Formula, Space group, Theory, Remark, Result
Ba6IrP2Br3, C2/m, r2SCAN+rVV10, -, E above hull 1 meV atom⁻¹; atomisation energy per atom 4.32 eV per atom; ρ 5.11 g/cm3; spin-orbit-corrected formation energy per atom -1.594 eV per atom
CoSiC4O4F3, "Cmce, No. 64", r2SCAN+U+rVV10, -, E above hull 457 meV atom⁻¹; ρ 2.21 g/cm3
Gd2(C2O4)(HPO3)2·4H2O, "P-1, No. 2", r2SCAN, -, E above hull 110 meV atom⁻¹; atomisation energy per atom 4.88 eV per atom; ρ 3.30 g/cm3
BiBa2CsO5, "Immm, No. 71", r2SCAN, -, E above hull 0.0 meV atom⁻¹; atomisation energy per atom 4.43 eV per atom; ρ 6.60 g/cm3; spin-orbit-corrected formation energy per atom -2.020 eV per atom
ScNaFr2F6, "Fm-3m, No. 225", r2SCAN, -, E above hull 0.0 meV atom⁻¹; ρ 5.80 g/cm3; spin-orbit-corrected formation energy per atom -3.534 eV per atom
RbLiCeCl6, P-31c, r2SCAN+rVV10, -, E above hull 29 meV atom⁻¹; atomisation energy per atom 3.90 eV per atom; ρ 2.66 g/cm3
Er2H2IBr3, "P3m1, No. 156", r2SCAN+rVV10, 4f levels left out, E above hull 7 meV atom⁻¹; ρ 6.50 g/cm3; spin-orbit-corrected formation energy per atom -1.640 eV per atom
Ba3Si2, P43212, r2SCAN, -, E above hull 0.0 meV atom⁻¹; atomisation energy per atom 3.57 eV per atom; ρ 4.60 g/cm3
TmRbSeS, "R3m, No. 160", r2SCAN+rVV10, 4f levels left out, E above hull 5 meV atom⁻¹; ρ 5.50 g/cm3
Sr2FeTaO6, P21/c, r2SCAN+U, -, E above hull 0.0 meV atom⁻¹; ρ 6.73 g/cm3; spin-orbit-corrected formation energy per atom -3.021 eV per atom
TiCa6O8, "Fm-3m, No. 225", r2SCAN, -, E above hull 15 meV atom⁻¹; atomisation energy per atom 5.94 eV per atom; ρ 3.31 g/cm3
Tl3ZrBr6, P21/c, r2SCAN+rVV10, -, E above hull 59 meV atom⁻¹; atomisation energy per atom 3.36 eV per atom; ρ 5.91 g/cm3; spin-orbit-corrected formation energy per atom -1.115 eV per atom
NH4CuPO4·H2O, "P2_1/c, No. 14", r2SCAN+U+rVV10, -, E above hull 0.0 meV atom⁻¹; ρ 2.76 g/cm3
Mn2CrP3O12, "C2/c, No. 15", r2SCAN+U, -, E above hull 87 meV atom⁻¹; ρ 3.53 g/cm3
monoclinic Ag2Mo2O7, P21/c, r2SCAN, -, E above hull 0.0 meV atom⁻¹; atomisation energy per atom 4.95 eV per atom; ρ 5.82 g/cm3
CdMg2Cs3F9, "P-3m1, No. 164", r2SCAN, -, E above hull 26 meV atom⁻¹; atomisation energy per atom 4.19 eV per atom; ρ 5.18 g/cm3